{"formula": "rhombohedral GeLa2Te", "sg": "R-3m, no. 166", "xc": "r²SCAN+rVV10", "interband contribution to ε2 at 3 eV": 9.5, "interband contribution to ε2 at 5 eV": 9.6}
{"formula": "hexagonal Ga3PtSr2", "sg": "P-6m2, no. 187", "xc": "DFT-r2SCAN", "interband contribution to ε2 at 0.5 eV": 16, "interband contribution to ε2 at 0.75 eV": 17, "interband contribution to ε2 at 1 eV": 14, "interband contribution to ε2 at 1.25 eV": 15, "interband contribution to ε2 at 1.5 eV": 8.1, "interband contribution to ε2 at 2 eV": 16}
{"formula": "hexagonal barium disilicide", "sg": "P6/mmm, no. 191", "xc": "DFT-r2SCAN", "interband contribution to ε2 at 0.5 eV": 25, "interband contribution to ε2 at 0.75 eV": 35, "interband contribution to ε2 at 1 eV": 35, "interband contribution to ε2 at 1.25 eV": 12, "interband contribution to ε2 at 1.5 eV": 8.0, "interband contribution to ε2 at 2 eV": 4.2}
{"formula": "orthorhombic CaMg2Ni", "sg": "Cmcm, no. 63", "xc": "DFT-r2SCAN", "interband contribution to ε2 at 3 eV": 5.1, "interband contribution to ε2 at 5 eV": 1.9}
{"formula": "cubic MgNiRhZn", "sg": "F-43m, no. 216", "xc": "DFT-r2SCAN", "interband contribution to ε2 at 0.5 eV": 23, "interband contribution to ε2 at 0.75 eV": 25, "interband contribution to ε2 at 1 eV": 28, "interband contribution to ε2 at 1.25 eV": 27, "interband contribution to ε2 at 1.5 eV": 24, "interband contribution to ε2 at 2 eV": 18}
{"formula": "orthorhombic Ag5Al2Ga", "sg": "Immm, no. 71", "xc": "DFT-r2SCAN", "interband contribution to ε2 at 0.5 eV": 85, "interband contribution to ε2 at 0.75 eV": 73, "interband contribution to ε2 at 1 eV": 50, "interband contribution to ε2 at 1.25 eV": 35, "interband contribution to ε2 at 1.5 eV": 29, "interband contribution to ε2 at 2 eV": 19}
{"formula": "rhombohedral GaMgY4Zn2", "sg": "R-3m, no. 166", "xc": "DFT-r2SCAN", "interband contribution to ε2 at 0.5 eV": 19, "interband contribution to ε2 at 0.75 eV": 9.4, "interband contribution to ε2 at 1 eV": 14, "interband contribution to ε2 at 1.25 eV": 20, "interband contribution to ε2 at 1.5 eV": 20, "interband contribution to ε2 at 2 eV": 20}
{"formula": "cubic AgNiSc2", "sg": "Fm-3m, no. 225", "xc": "DFT-r2SCAN", "interband contribution to ε2 at 0.5 eV": 38, "interband contribution to ε2 at 0.75 eV": 16, "interband contribution to ε2 at 1 eV": 7.0, "interband contribution to ε2 at 1.25 eV": 4.1, "interband contribution to ε2 at 1.5 eV": 5.3, "interband contribution to ε2 at 2 eV": 9.8}
{"formula": "hexagonal CaNi2Si", "sg": "P6_3/mmc, no. 194", "xc": "DFT-r2SCAN", "interband contribution to ε2 at 0.5 eV": 21, "interband contribution to ε2 at 0.75 eV": 8.2, "interband contribution to ε2 at 1 eV": 5.7, "interband contribution to ε2 at 1.25 eV": 10, "interband contribution to ε2 at 1.5 eV": 14, "interband contribution to ε2 at 2 eV": 9.3}
{"formula": "tetragonal Ca3Pt4Sc", "sg": "P4/mmm, no. 123", "xc": "DFT-r2SCAN", "interband contribution to ε2 at 0.5 eV": 39, "interband contribution to ε2 at 0.75 eV": 39, "interband contribution to ε2 at 1 eV": 62, "interband contribution to ε2 at 1.25 eV": 42, "interband contribution to ε2 at 1.5 eV": 25, "interband contribution to ε2 at 2 eV": 11}
{"formula": "orthorhombic GaHf2Zn3", "sg": "Fmmm, no. 69", "xc": "DFT-r2SCAN", "interband contribution to ε2 at 0.5 eV": 35, "interband contribution to ε2 at 0.75 eV": 26, "interband contribution to ε2 at 1 eV": 21, "interband contribution to ε2 at 1.25 eV": 23, "interband contribution to ε2 at 1.5 eV": 22, "interband contribution to ε2 at 2 eV": 17}
{"formula": "tetragonal Hf2Pd9Y", "sg": "P4/mmm, no. 123", "xc": "DFT-r2SCAN", "interband contribution to ε2 at 3 eV": 24, "interband contribution to ε2 at 5 eV": 9.1}
{"formula": "monoclinic Ca3Ga2Sn4", "sg": "C2/m, no. 12", "xc": "DFT-r2SCAN", "interband contribution to ε2 at 3 eV": 17, "interband contribution to ε2 at 5 eV": 5.5}
{"formula": "tetragonal Ag6BaBi2", "sg": "P4/mmm, no. 123", "xc": "r²SCAN+rVV10", "interband contribution to ε2 at 3 eV": 14, "interband contribution to ε2 at 5 eV": 5.0}
{"formula": "ScCu5", "sg": "P6/mmm", "xc": "DFT-r2SCAN", "interband contribution to ε2 at 0.5 eV": 92, "interband contribution to ε2 at 0.75 eV": 64, "interband contribution to ε2 at 1 eV": 29, "interband contribution to ε2 at 1.25 eV": 17, "interband contribution to ε2 at 1.5 eV": 12, "interband contribution to ε2 at 2 eV": 13}
{"formula": "tetragonal AlCaGe2Pd", "sg": "I-4m2, no. 119", "xc": "DFT-r2SCAN", "interband contribution to ε2 at 3 eV": 18, "interband contribution to ε2 at 5 eV": 9.2}
{"formula": "HfZr6Zn2", "sg": "P-1", "xc": "DFT-r2SCAN", "interband contribution to ε2 at 0.5 eV": 121, "interband contribution to ε2 at 0.75 eV": 75, "interband contribution to ε2 at 1 eV": 53, "interband contribution to ε2 at 1.25 eV": 38, "interband contribution to ε2 at 1.5 eV": 31, "interband contribution to ε2 at 2 eV": 22}
{"formula": "tetragonal IrMgSc2", "sg": "P4/mmm, no. 123", "xc": "DFT-r2SCAN", "interband contribution to ε2 at 0.5 eV": 73, "interband contribution to ε2 at 0.75 eV": 44, "interband contribution to ε2 at 1 eV": 32, "interband contribution to ε2 at 1.25 eV": 21, "interband contribution to ε2 at 1.5 eV": 16, "interband contribution to ε2 at 2 eV": 15}
{"formula": "rhombohedral LaPTeY", "sg": "R3m, no. 160", "xc": "r²SCAN+rVV10", "interband contribution to ε2 at 0.5 eV": 0.00, "interband contribution to ε2 at 0.75 eV": 0.02, "interband contribution to ε2 at 1 eV": 1.6, "interband contribution to ε2 at 1.25 eV": 5.5, "interband contribution to ε2 at 1.5 eV": 11, "interband contribution to ε2 at 2 eV": 6.3}
{"formula": "Co3FeN4", "sg": "I-42m", "xc": "DFT-r2SCAN", "interband contribution to ε2 at 0.5 eV": 130, "interband contribution to ε2 at 0.75 eV": 68, "interband contribution to ε2 at 1 eV": 53, "interband contribution to ε2 at 1.25 eV": 51, "interband contribution to ε2 at 1.5 eV": 36, "interband contribution to ε2 at 2 eV": 25}
{"formula": "tetragonal AuBaGa2Pd", "sg": "P4/nmm, no. 129", "xc": "DFT-r2SCAN", "interband contribution to ε2 at 3 eV": 6.3, "interband contribution to ε2 at 5 eV": 6.8}
{"formula": "Sr6Sb2ON", "sg": "Fm-3m", "xc": "r²SCAN+rVV10", "interband contribution to ε2 at 0.5 eV": 13, "interband contribution to ε2 at 0.75 eV": 5.7, "interband contribution to ε2 at 1 eV": 2.2, "interband contribution to ε2 at 1.25 eV": 3.7, "interband contribution to ε2 at 1.5 eV": 3.3, "interband contribution to ε2 at 2 eV": 0.31}
{"formula": "orthorhombic Ga2LaPt", "sg": "Cmcm, no. 63", "xc": "DFT-r2SCAN", "interband contribution to ε2 at 3 eV": 13, "interband contribution to ε2 at 5 eV": 9.1}
{"formula": "tetragonal AuCuPd2", "sg": "P4/mmm, no. 123", "xc": "DFT-r2SCAN", "interband contribution to ε2 at 0.5 eV": 45, "interband contribution to ε2 at 0.75 eV": 34, "interband contribution to ε2 at 1 eV": 28, "interband contribution to ε2 at 1.25 eV": 25, "interband contribution to ε2 at 1.5 eV": 21, "interband contribution to ε2 at 2 eV": 16}
{"formula": "LiY4Ru3", "sg": "P4/mmm", "xc": "DFT-r2SCAN", "interband contribution to ε2 at 3 eV": 9.7, "interband contribution to ε2 at 5 eV": 9.3}
{"formula": "orthorhombic platinum digermanide", "sg": "Pnnm, no. 58", "xc": "DFT-r2SCAN", "interband contribution to ε2 at 3 eV": 23, "interband contribution to ε2 at 5 eV": 10}
{"formula": "hexagonal Ge3Sr2Zn", "sg": "P6_3/mmc, no. 194", "xc": "DFT-r2SCAN", "interband contribution to ε2 at 3 eV": 20, "interband contribution to ε2 at 5 eV": 5.7}
{"formula": "rhombohedral Ir2PtRh", "sg": "R3m, no. 160", "xc": "DFT-r2SCAN", "interband contribution to ε2 at 0.5 eV": 228, "interband contribution to ε2 at 0.75 eV": 130, "interband contribution to ε2 at 1 eV": 68, "interband contribution to ε2 at 1.25 eV": 48, "interband contribution to ε2 at 1.5 eV": 38, "interband contribution to ε2 at 2 eV": 31}
{"formula": "tetragonal BiGe3Pt4Sr2", "sg": "P-4m2, no. 115", "xc": "DFT-r2SCAN", "interband contribution to ε2 at 3 eV": 6.6, "interband contribution to ε2 at 5 eV": 7.6}
{"formula": "Ti5Co4Ga", "sg": "P4/mmm", "xc": "DFT-r2SCAN", "interband contribution to ε2 at 3 eV": 25, "interband contribution to ε2 at 5 eV": 9.4}
{"formula": "tetragonal AgInLa2", "sg": "P4/mmm, no. 123", "xc": "DFT-r2SCAN", "interband contribution to ε2 at 3 eV": 8.9, "interband contribution to ε2 at 5 eV": 5.3}
{"formula": "orthorhombic Hf5ScZn6", "sg": "Immm, no. 71", "xc": "DFT-r2SCAN", "interband contribution to ε2 at 0.5 eV": 15, "interband contribution to ε2 at 0.75 eV": 23, "interband contribution to ε2 at 1 eV": 30, "interband contribution to ε2 at 1.25 eV": 27, "interband contribution to ε2 at 1.5 eV": 30, "interband contribution to ε2 at 2 eV": 25}